Simulation summary

With LAK, we obtain for IrV (#221) a volume of the conventional unit cell (2 atoms) of 29.08 Å³.
Calculations on chalcopyrite silver gallium ditelluride with DFT (PBEsol) yield a cell volume of 476.1 Å³ and a number of formula units Z of 4.
With DFT (r2SCAN), we obtain for Be₆CdHgS₈ (#216) a volume of the unit cell (64 atoms) of 1089 Å³.
With DFT (PBE), we obtain for Co₂Ni₂Si₇Sn (#42) a unit cell volume of 671.2 Å³ and a number of atoms in the cell of 48.
Calculations on Sc3AlN4 (C2/m) with MACE-MPA-0 (machine-learned potential) yield a unit cell volume (16 atoms) of 172.3 Å³.
Calculations on CGaHf₂ (#166) with DFT (PBEsol) yield a cell volume (hexagonal axes, Z = 3) of 190.0 Å³.
With hybrid DFT (HSE06), we obtain for InPtZr₆ (#200) a cell volume (Z = 1) of 169.3 Å³.
With r2SCAN-L, we obtain for ω-elemental iron a unit-cell volume of 36.25 Å³ and a number of atoms in the cell of 3.
Calculations on C10H12N2O4 (P-1) with HSE06+D3 yield a conventional cell volume (Z = 1) of 243.8 Å³.
With PET-MAD-S 1.6 (machine-learned potential), we obtain for BrFNa₂ (#166) a conventional cell volume (hexagonal axes, 12 atoms) of 224.8 Å³.
With DFT (PBEsol), we obtain for C₄NbTa₂Ti (#119) a cell volume V of 171.6 Å³, a number of atoms in the cell of 16 and a volume per atom of 10.72 Å³.
With MACE-MPA-0 (machine-learned potential), we obtain for PbRuO4 (P-421m) a unit-cell volume of 155.7 Å³, a number of formula units Z of 2 and a volume per atom of 12.97 Å³.
Calculations on BBaGa₂Ru₂ (#123) with DFT (r2SCAN) yield a unit cell volume (Z = 1) of 108.8 Å³.
Calculations on ScPtZn (Cmcm) with hybrid DFT (HSE06) yield a unit cell volume (12 atoms) of 207.2 Å³.
Calculations on CuF₈K₂Pb (#2) with DFT (r2SCAN) yield a conventional cell volume (12 atoms) of 205.0 Å³ and a volume per atom of 17.08 Å³.
Calculations on silver monochloride (#186) with PET-OMat-S (machine-learned potential) yield a unit cell volume (Z = 2) of 110.6 Å³ and a volume per atom of 27.64 Å³.
Calculations on AgLaSb (#194) with DFT (PBEsol) yield a volume of the conventional unit cell (12 atoms) of 311.8 Å³.
With CHGNet 0.3.0 (machine-learned potential), we obtain for FPSnZn (#123) a cell volume V (4 atoms) of 76.51 Å³.
With MACE-MPA-0 (machine-learned potential), we obtain for AgAuV₁₀ (#12) a unit cell volume (Z = 2) of 338.7 Å³ and a volume per atom of 14.11 Å³.
Calculations on Al₂GaInO₆ (#8) with MACE-MPA-0 (machine-learned potential) yield a unit cell volume of 225.6 Å³, a number of formula units Z of 2 and a volume per atom of 11.28 Å³.
With DFT (r2SCAN), we obtain for caesium aluminate (#227) a unit cell volume (Z = 8) of 536.3 Å³.
Calculations on Al₃Co₃TaTi (#25) with DFT (r2SCAN) yield a unit cell volume (8 atoms) of 107.1 Å³.
With vdW-DF-C09, we obtain for As₂GaIn₃Sb₂ (#160) a unit cell volume (hexagonal axes) of 1473 Å³ and a number of formula units Z of 6.
With DFT (PBEsol), we obtain for MoGaO4 (I41md) a unit cell volume of 253.4 Å³ and a number of atoms in the cell of 24.
Calculations on Mo₃Nb₂Ta (#65) with mBEEF yield a unit cell volume (12 atoms) of 195.2 Å³.
Calculations on Cl₂Na₅PS₄ (#38) with DFT (r2SCAN) yield a unit cell volume of 574.3 Å³ and a number of formula units Z of 2.
Calculations on half-Heusler AlGeLi with DFT (r2SCAN) yield a cell volume V of 211.8 Å³ and a number of formula units Z of 4.
With DFT (r2SCAN), we obtain for TiNiIrZn (F-43m) a volume of the unit cell (16 atoms) of 213.9 Å³ and a volume per atom of 13.37 Å³.
Calculations on Al₂InLi₃Y₆ (#71) with DFT (r2SCAN) yield a cell volume (24 atoms) of 598.0 Å³ and a volume per atom of 24.92 Å³.
Calculations on thorium(IV) oxide (#129) with DFT (PBE) yield a cell volume of 84.66 Å³ and a number of atoms in the cell of 6.
Calculations on ZrSe (P63/mmc) with DFT (r2SCAN) yield a unit cell volume of 79.94 Å³ and a number of atoms in the cell of 4.
Calculations on chalcopyrite AgFeSe₂ (#122) with vdW-DF-cx yield a cell volume (16 atoms) of 368.5 Å³.